Simulation summary

formula  space group  case  method  result
Ba2YB2O6Cl  P21/m  neutral B vacancy (site 1 of 2), 48-atom cell  HSE06  computed maximum gap around the Fermi energy 3.150 eV; computed gap between the highest occupied and lowest unoccupied levels 1.788 eV; cell spin magnetic moment 1 Bohr magnetons; maximum atom-resolved spin moment 0.401 Bohr magnetons
In7P5Sb2  P1  -  HSE06  computed maximum gap around the Fermi energy 0.589 eV; computed gap between the highest occupied and lowest unoccupied levels 0.589 eV
gallium aluminum phosphide Ga2Al3P5  Cm, #8  oxygen on the phosphorus site (O_P) (site 5 of 5), 1 of 15 replaced  HSE06  computed maximum gap around the Fermi energy 0.614 eV; computed gap between the highest occupied and lowest unoccupied levels 0.503 eV; cell spin magnetic moment 1.001 Bohr magnetons; maximum atom-resolved spin moment 0.203 Bohr magnetons
Sr4Hf3ZrO12  P-1  K substituting for Sr (site 2 of 2), 1 in 8  HSE06  computed maximum gap around the Fermi energy 5.335 eV; computed gap between the highest occupied and lowest unoccupied levels 0.000 eV; cell spin magnetic moment 1 Bohr magnetons; maximum atom-resolved spin moment 0.106 Bohr magnetons
magnesium cadmium zinc oxide Mg3Cd3Zn2O8  Amm2, #38  -  LC-ωPBE  computed maximum gap around the Fermi energy 7.258 eV; computed gap between the highest occupied and lowest unoccupied levels 7.258 eV
Ga3Al5P4As4  P1, #1  tin on the gallium site (Sn_Ga) (site 3 of 3), 1 of 6 replaced  HSE06  computed maximum gap around the Fermi energy 1.799 eV; computed gap between the highest occupied and lowest unoccupied levels 0.000 eV
Sr4PBiO  I4mm, #107  antimony on the bismuth site (Sb_Bi), 1 of 5 replaced  OFR2  computed maximum gap around the Fermi energy 1.308 eV; computed gap between the highest occupied and lowest unoccupied levels 1.308 eV
CuBC4N4  P-43m, #215  platinum on the copper site (Pt_Cu), 1 of 4 replaced  PBEsol  computed maximum gap around the Fermi energy 1.188 eV; computed gap between the highest occupied and lowest unoccupied levels 0.680 eV